DFT results

When Ba5ScTi4O15 (Cm) is calculated with r2SCAN, the density is 5.80 g/cm³.